r2SCAN+rVV10 predicts that the 2D heterostructure In2Se3-oct/GaSe has an interlayer binding energy per unit area of 12.50 meV/Å^2, a separation between the two sheets of 3.502 Å and an interface dipole potential step of 0.161 eV.
r2SCAN+rVV10 gives the 2D heterostructure Bi$_2$Te$_3$/SnSe$_2$ an interlayer binding energy per unit area of 13.4 meV/Å^2, a separation between the two sheets of 3.53 Å and an interface dipole potential step of -0.103 eV.
r2SCAN+rVV10 predicts that MoSTe on PdSe2 has an interlayer binding energy per unit area of 16.40 meV/Å^2, a separation between the two sheets of 3.525 Å and an interface dipole potential step of -0.152 eV.
r2SCAN+rVV10 gives the 2D heterostructure SbI$_3$/TiNBr an interlayer binding energy per unit area of 9.59 meV/Å^2, a separation between the two sheets of 3.64 Å and an interface dipole potential step of -0.00556 eV.